Computed values

r2SCAN meta-GGA run on Cd3HgMg2O6 in No. 1 finished: directionally averaged hole effective mass (harmonic mean) = 0.643 m_0, excess enthalpy over a mechanical mixture of Cmc21 Hg2MgO3 and Cmc21 Cd2MgO3 = -1.202 meV per atom